DFT results

## Ta2TiSiC4 [P3m1]
PET-OMAD-S (machine-learned potential) results
cell volume (8 atoms): 102.6 Å³